First-principles data

| Formula | Symmetry | Case | Method | Result |
|---|---|---|---|---|
| BaO3 | Aea2, orthorhombic | - | r²SCAN | E_form -1.47 eV atom⁻¹ |
| Zn6S5Te | R3, rhombohedral | neutral Zn vacancy defect (site 1 of 4), 24-atom supercell | r²SCAN | mean radial displacement of the defect's first coordination shell (positive outward) -0.106 angstrom; maximum host-atom displacement Δr_max 0.358 angstrom |
| LiNaRbP | R3m, rhombohedral | - | r2SCAN+rVV10 | minimum lithium–phosphorus bond distance d_min 2.66 angstrom; minimum sodium–phosphorus bond distance d_min 2.82 angstrom; minimum rubidium–sodium bond distance d_min 3.32 angstrom |
| IrMo5Nb6 | Immm, orthorhombic | - | r²SCAN | Im ε_inter at ħω = 3 eV 22; Im ε_inter at ħω = 5 eV 19 |